Computed values

According to MACE-MPA-0 (machine-learned potential), Nb2NiAl3 in P63/mmc has a formation energy of -0.52 eV/atom.
At the r2SCAN + SOC level, n-type conduction in bulk Janus 3R-MoSeS (remark: The undoped crystal's own electrons and holes change the coefficient by 10 μV/K or more up to 10¹⁸ per cm³ at 900 K, and the second set's often at heavier doping and lower temperature too. Those values hang on the gap, and on giving electrons and holes the same relaxation time. r2SCAN usually makes a gap too narrow. HSE06 gives these bands a gap of 1.34 eV) shows a Seebeck coefficient at 300 K (doping 1e+18 per cm³) of -611 μV/K, a Seebeck coefficient at 300 K (doping 1e+19 per cm³) of -415 μV/K, a Seebeck coefficient at 300 K (doping 1e+20 per cm³) of -236 μV/K and a Seebeck coefficient at 300 K (doping 1e+21 per cm³) of -94 μV/K.
At the DFT-r2SCAN level, tetragonal Y5Co2Ag in I4/mcm shows a states at the Fermi level per eV per atom of its element (Y 4d) of 0.79, a states at the Fermi level per eV per atom of its element (Co 3d) of 0.44 and a states at the Fermi level per eV per atom of its element (Ag 4d) of 0.038.
At the r2SCAN+rVV10 level, orthorhombic Fr3O4At in Imm2 shows a mean Bader charge (Fr) of 0.85 e, a mean Bader charge (O) of -1.24 e and a mean Bader charge (At) of 2.40 e.
At the r2SCAN+rVV10 level, P63/mmc Ti3Al(0001) on I4/mmm Ba2SnO4(001) (remark: this method failed a lab check: work of separation) shows a work of separation of 1.91 J/m².
At the HSE06 + SOC level, hole transport in rhombohedral CaAg6F8 in R-3 (remark: The holes are so heavy that they may hop rather than move in bands, which the calculation assumes) shows a Seebeck coefficient at 600 K (doping 1e+18 per cm³) of 833 μV/K, a Seebeck coefficient at 600 K (doping 1e+19 per cm³) of 635 μV/K, a Seebeck coefficient at 600 K (doping 1e+20 per cm³) of 436 μV/K and a Seebeck coefficient at 600 K (doping 1e+21 per cm³) of 237 μV/K.
According to DFT-HSE06, the (010) surface of Ag2Cu2TeO6 in C2/m (ending in AgCuO2 over TeO2, from the bulk band edges) has a surface ionization energy of 6.30 eV.
According to DFT-r2SCAN, cubic ZnCr5Se8 in F-43m (T = 600 K) (remark: metallic, and in good metals electrons carry most of the heat; the lattice part leaves out scattering by electrons, so may be too high) has a lattice thermal conductivity of 2.6 W/(m K), an isotopically pure lattice thermal conductivity of 2.6 W/(m K), a lattice thermal conductivity in 100 nm grains of 1.8 W/(m K), a lattice thermal diffusivity of 1.4 mm²/s, an isochoric heat capacity of 1.93 MJ/(m³ K) and a heat capacity weighted anharmonic linewidth percent of frequency of 2.7.
According to DFT-r2SCAN, hexagonal SrNi4B in P6/mmm has a unscreened plasma energy of free electrons of 2.74 eV, a least unscreened plasma energy over polarisations of 2.58 eV, a lowest plasmon of 20.04 eV, a plasmonic quality −ε1/ε2 at 633 nm of 0.15, a sunlight absorbed by an opaque piece of 42 % and a daylight through a 10 nm film of 26 %.
At the PBE0 level, Al_Si in α-quartz SiO2 in P3221 shows a transition level above valence band (+1/0) of 0.56 eV and a transition level above valence band (0/-1) of 1.71 eV.
At the DFT (LDA) level, rhombohedral AuTi5N4 in R-3m (compare: mixture) shows a volume in LDA of 10.54 Å³ per atom and a formation energy in LDA of -1.822 eV per atom.
At the DFT-r2SCAN level, hexagonal Cs3BiF8 in P63mc shows a mean Bader charge (Cs) of 0.93 e, a mean Bader charge (Bi) of 3.00 e and a mean Bader charge (F) of -0.72 e.
According to DFT-r2SCAN, YScCr2B8 in Pmc21 has an elastic constant (C11) of 412 GPa, an elastic constant (C12) of 72.4 GPa, an elastic constant (C13) of 66.0 GPa, an elastic constant (C22) of 516 GPa, an elastic constant (C23) of 84.3 GPa and an elastic constant (C33) of 526 GPa.
At the r2SCAN+rVV10 level, monoclinic Rb2Cr2SnSe6 in C2/m shows a mean Bader basin volume (Rb) of 28.4 Å³, a mean Bader basin volume (Cr) of 10.8 Å³, a mean Bader basin volume (Sn) of 16.7 Å³ and a mean Bader basin volume (Se) of 32.4 Å³.
At the r2SCAN+rVV10 level, tetragonal AgGaTe2 in I-42d (T = 300 K) shows a frequency below which heat is carried (50%) of 22 cm-1 and a frequency below which heat is carried (90%) of 75 cm-1.
At the DFT-r2SCAN level, cubic La3Sb5O12 in I-43m shows a density of 5.77 g/cm³, an energy above competing phases of -44 meV/atom and a cohesive energy of 5.30 eV/atom.
At the DFT-HSE06 level, the Cl_O–Na_Cu center in cubic Cu2O in Pn-3m (remark: Cl_O–Na_Cu(-1) has rearranged away from the named sites; shallow levels aren't counted) shows a lowest stable charge of -1 e.
According to r2SCAN with HSE06 band edges, C_Si in orthorhombic FeSi2 in Cmce (Wyckoff position 16g (0.13, 0.04, 0.73), chemical potential limit giving the lowest defect formation energy) has a formation energy with Fermi level in mid gap of 3.34 eV.
At the DFT-r2SCAN level, monoclinic Ca3NpHf2N6 in C2/m shows a states at the Fermi level of 0.087 per eV per atom.
According to DFT-PBEsol, tetragonal YbMn2Sn2 in I4/mmm (at the lattice parameters of YbMn2Ge2) (remark: 4f moments left out) has a density of states within about 0.2 eV of the Fermi level of 0.613 states/eV per atom, a spin polarisation near the Fermi level of -16.02 % and a largest spin moment on one atom of 1.978 μB.
At the DFT-r2SCAN level, tetragonal Nb2VPd in P4/mmm shows a resistivity times mean free path along worst axis of 8.48 ×10⁻¹⁶ Ω m².
According to DFT-r2SCAN, rhombohedral YCuO3 in R-3c has a density of 6.274 g/cm³, a mean distance to the nearest neighbour of 1.998 Å, a lattice constant a of 5.417 Å, a lattice constant c of 12.53 Å and a mean distance from Y to its 9 nearest neighbours of 2.514 Å.
According to DFT-PBEsol, inverse perovskite La3InN has a density of 6.98 g/cm³, an energy above competing phases of -61 meV/atom and a states at Fermi level of 0.51 per eV per atom. Experimentally, it has a density of 6.821 g/cm³ (cubic, calculated from X-ray lattice parameter).
According to r2SCAN+rVV10, triclinic HgThMoSe6 in P1 has a formation energy of -0.96 eV/atom.